DFT results

compound  space group  functional  average volume per atom [Å3/atom]
Ga4AsN3  P-43m  DFT (PBEsol)  13.8
CaZrSe2  P63/mmc  HSE06 hybrid DFT  22.4